formula & symmetry & functional & result \\
\hline
intermetallic InSnBi & R3m, No. 160 & r2SCAN+rVV10 & cell volume (hexagonal axes) 258.3 Å³; number of formula units Z 3; volume per atom 28.70 Å³ \\
Co2Pt4Ni3 & C2/m & PBEsol & unit-cell volume 228.9 Å³; number of atoms in the cell 18 \\
Br1 I5 Na2 Si1 & I4mm, No. 107 & LDA & cell volume V (18 atoms) 634.5 Å³ \\
Al7 As9 B1 Fe1 O36 & C2, No. 5 & r2SCAN+U & cell volume V 1448 Å³; number of atoms in the cell 108 \\
CaCo2Si2 & I4/mmm & r2SCAN & unit cell volume (10 atoms) 147.7 Å³ \\
HfNbS$_4$ (hafnium niobium sulfide) & P2/m, No. 10 & rVV10 & cell volume V (6 atoms) 126.7 Å³ \\
trigonal Mg$_3$Bi$_2$ & - & r2SCAN & volume of the conventional unit cell 139.6 Å³; number of formula units Z 1 \\
As1 In3 Se3 & P3m1, No. 156 & HSE06+D3 & unit cell volume (Z = 1) 184.5 Å³ \\
intermetallic SrScPt & P4/nmm, No. 129 & r2SCAN+rVV10 & unit cell volume 160.1 Å³; number of atoms in the cell 6 \\
Co1 Ge1 Ir1 Si1 & P2$_1$, No. 4 & PBE & unit-cell volume 106.3 Å³; number of atoms in the cell 8 \\
AuBiSe$_4$ (gold bismuth selenide) & P2/m, No. 10 & PBEsol & conventional cell volume (6 atoms) 151.2 Å³ \\
MnRh3S6 & P21 & r2SCAN+rVV10 & unit cell volume (Z = 2) 319.0 Å³ \\